{"compound": "tetragonal CaZrN₂", "space_group": "I4₁/amd", "method": "r²SCAN", "cell volume [Å³]": 210.6, "number of atoms in the cell": 16}
{"compound": "rhombohedral Mg₄Rh₂PtAu", "space_group": "R-3m", "method": "r²SCAN", "cell volume (hexagonal axes) [Å³]": 366.5, "number of atoms in the cell": 24}
{"compound": "Sr2SeS", "space_group": "P4/mmm", "method": "GGA-PBE", "cell volume [Å³]": 118.0, "number of formula units Z": 1}
{"compound": "monoclinic Ni₃CuAl₄", "space_group": "P2/m", "method": "r²SCAN", "cell volume [Å³]": 97.37, "number of atoms in the cell": 8}